Computed values

[DFT (r2SCAN)] cubic Ag₃(SeO₄)F in No. 215: maximum oxygen nuclear quadrupole resonance (NQR) frequency = 3.11 MHz, EFG Vzz (F) = 0.00 ×10²¹ V/m²
[DFT (r2SCAN)] cubic NaCaAlH₆ in No. 216: maximum hydrogen nuclear quadrupole resonance (NQR) frequency = 0.027 MHz